Calculated properties

* 1T-HfSe2, 2D form, layer count 4: LDA energy of cleavage 0.25 J/m2
* SSb2SeTe (R3m), 2D form, 1-layer-thick film: PBE+D3(BJ) energy of cleavage 0.41 J/m2
* 1T-HfS2 (P-3m1), 2D form, layer count 4: optB88-vdW energy of cleavage 0.41 J/m2
* CaCdCl4 (C2/m), 2D form, 1-layer-thick film: PBE+D3 energy of cleavage 0.26 J/m2
* Hf2SSe5Zr (Cm), 2D form, 1-layer-thick film: PET-OMAD-S+D3(BJ) (machine-learned potential) energy of cleavage 0.70 J/m2
* CdP2S6Sn (R-3), 2D form, layer count 2: rev-vdW-DF2 energy of cleavage 0.27 J/m2
* AsPTe3 (C2/m), 2D form, layer count 2: PBE+D3(BJ) (remark: doubtful) energy of cleavage 0.62 J/m2
* ordered Sn0.5Ge0.5S (Pmc2_1), 2D form, 1-layer-thick film: rev-vdW-DF2 energy of cleavage 0.54 J/m2